Calculated properties

Formula & Space group & Functional & Result \\
\hline
ScRh3 & Pm-3m & B3LYP & volume of the conventional unit cell (Z = 1) 61.16 Å³ \\
BiSb3Se6 & Cm & HSE06+D3(BJ) & cell volume V 532.7 Å³; number of atoms in the cell 20 \\
Ni3Re3B2P & P-62m & r²SCAN & cell volume 95.13 Å³; number of formula units Z 1; volume per atom 10.57 Å³ \\
V2ZnPb3O9 & P-3m1 & PBE+U & volume of the conventional unit cell (15 atoms) 191.0 Å³; volume per atom 12.73 Å³ \\
Pd5Si3 & Cmmm & GGA-PBEsol & cell volume V (16 atoms) 222.3 Å³ \\
Sr2AlH7 & C2/c & r²SCAN & volume of the unit cell 953.6 Å³; number of atoms in the cell 80; volume per atom 11.92 Å³ \\
Pb2Co2Ti3Zr & Pm & GGA-PBEsol & unit cell volume (8 atoms) 143.5 Å³; volume per atom 17.94 Å³ \\
WMoGe2Si2 & Cmmm & GGA-PBE & unit cell volume 174.3 Å³; number of formula units Z 2 \\
W3Nb & Immm & r²SCAN & cell volume V (8 atoms) 131.0 Å³ \\
Cu6TaNbS8 & F-43m & r²SCAN & unit cell volume (64 atoms) 1323 Å³ \\
Co21Nd5B4 & P6/mmm & GGA-PBE & cell volume V 393.3 Å³; number of atoms in the cell 30 \\
TbPd2Si2 & I4/mmm & r²SCAN & volume of the conventional unit cell (10 atoms) 169.9 Å³; volume per atom 16.99 Å³ \\
La2BaSb2 & P4/mbm & r²SCAN & volume of the conventional unit cell (Z = 2) 355.0 Å³; volume per atom 35.50 Å³ \\
BaZrNb2O8 & P-3m1 & r²SCAN & volume of the unit cell 218.6 Å³; number of formula units Z 1 \\
CdRhH & P4/mmm & r²SCAN & cell volume 73.74 Å³; number of formula units Z 2 \\
ZnCu2Zr3 & Fd-3m & rSCAN & cell volume (Z = 16) 1664 Å³ \\